DFT results

compound  symmetry  method  result
Hf5ZrN6  P6_3/mmc  r²SCAN  unit cell volume (Z = 2) 281.0 Å³
RhPt5Zn6  P2/m  r²SCAN  unit cell volume 167.9 Å³; number of atoms in the cell 12; volume per atom 13.99 Å³
Hf3Ti5C2N4  P1  GGA-PBEsol  unit cell volume 165.4 Å³; number of formula units Z 1
monoclinic In2Ge2O7  -  vdW-DF-cx  unit cell volume 292.1 Å³; number of formula units Z 2; volume per atom 13.28 Å³
Zn4SnGeSi2N8  P1  GGA-PBEsol  unit cell volume 180.4 Å³; number of formula units Z 1
CuAl7  C2/m  EAM (force field)  unit cell volume (Z = 2) 237.2 Å³; volume per atom 14.82 Å³
fcc Ir  Fm-3m  AM05  unit cell volume (4 atoms) 55.78 Å³
IrAl8  I4/mmm  GGA-PBEsol  unit cell volume (Z = 2) 275.6 Å³; volume per atom 15.31 Å³
C16H14F3N3O3  P-1  r2SCAN+rVV10  unit cell volume (Z = 2) 663.8 Å³; volume per atom 8.510 Å³
ordered Sc0.5In0.25Ga0.25N  Amm2  r²SCAN  unit cell volume (16 atoms) 224.3 Å³
BiSc5Se6Te3  P3m1  rev-vdW-DF2  unit cell volume 405.0 Å³; number of atoms in the cell 15
Hf3ZrRu4Sb4  P-43m  DFT-LDA  unit cell volume (12 atoms) 239.9 Å³